PET-OMat-S (machine-learned potential) run on Pd2Si3 (P63/mmc, No. 194) finished: lowest zone-center optical phonon frequency (negative if imaginary) = 47.25 1/cm
PBEsol run on AuLa2Si2Zn (P-6m2, No. 187) finished: lowest zone-center optical phonon frequency (negative if imaginary) = 24.16 1/cm
vdW-DF3-opt1 run on SiTe2 (Ibam, No. 72), under biaxial strain of +1.5% in the (001) plane, other dimensions fixed finished: lowest zone-center optical phonon frequency (negative if imaginary) = 43.81 1/cm
MACE-MPA-0 (machine-learned potential) run on Mo2Sb3 (R-3c, No. 167) finished: lowest zone-center optical phonon frequency (negative if imaginary) = 61.62 1/cm
PBEsol run on AgBa2O4Sc (P4/mmm, No. 123) finished: lowest zone-center optical phonon frequency (negative if imaginary) = 78.68 1/cm, average ε_∞ = 4.915, long-wavelength refractive index n_∞ averaged over polarisation directions = 2.217, linear birefringence (e-ray index minus o-ray index) = 0.091
PBEsol run on Sr2AgO2I (R-3m) finished: lowest zone-center optical phonon frequency (negative if imaginary) = 51.51 1/cm, average ε_∞ = 4.282, κ_l,avg (300 K) = 3.594 W/m·K, basal-plane (⊥ c) lattice thermal conductivity at T = 300 K = 3.898 W/m·K, phonon thermal conductivity along the c-axis at 300 K = 2.987 W/m·K, average lattice thermal conductivity of the isotopically pure crystal at 300 K = 3.612 W/m·K
r2SCAN run on O3SrZr (C2/m, No. 12) finished: lowest zone-center optical phonon frequency (negative if imaginary) = 93.62 1/cm, κ_l,avg (300 K) = 6.566 W/m·K, average lattice thermal conductivity of the isotopically pure crystal at 300 K = 6.591 W/m·K; vs observed: O3SrZr (Pnma): thermal conductivity 0.0226 W/(cm K), or 2.26 W/(m K) (ceramic, 298.2 K, 88% dense)
HSE06 run on As2BaTi (P63/mmc, No. 194), at the lattice parameters of BaHfAs2 finished: lowest zone-center optical phonon frequency (negative if imaginary) = 56.87 1/cm
PET-MAD-S 1.6 (machine-learned potential) run on Ga3In2P4Sb (R3m, No. 160), +0.8% equibiaxial strain in (0001) finished: lowest zone-center optical phonon frequency (negative if imaginary) = 39.23 1/cm
r²SCAN+D3(BJ) run on As2Se3 (C2/m, No. 12) finished: lowest zone-center optical phonon frequency (negative if imaginary) = 45.16 1/cm
r2SCAN run on CoPt8 (I4/mmm), +1.5% biaxial strain in the (001) plane finished: lowest zone-center optical phonon frequency (negative if imaginary) = 78.21 1/cm
HSE06 run on Ba3OS2 (P-3m1, No. 164), uniaxial [1-100] strain of +1.6% finished: lowest zone-center optical phonon frequency (negative if imaginary) = 20.87 1/cm
PBEsol run on CaMg5P4 (P-3m1), +1.6% biaxial strain in the (0001) plane finished: lowest zone-center optical phonon frequency (negative if imaginary) = 88.65 1/cm, average ε_∞ = 8.834, long-wavelength refractive index n_∞ averaged over polarisation directions = 2.972, linear birefringence (e-ray index minus o-ray index) = 0.094
SevenNet-0 (machine-learned potential) run on InO8Sc3Sr2 (Cm, No. 8), +1.5% equibiaxial strain in (100) finished: lowest zone-center optical phonon frequency (negative if imaginary) = 75.01 1/cm
PBEsol run on BaCo2F6 (P-31m) finished: lowest zone-center optical phonon frequency (negative if imaginary) = 74.45 1/cm
WC run on BrCl3CsMgRb (I4mm, No. 107) finished: lowest zone-center optical phonon frequency (negative if imaginary) = 47.96 1/cm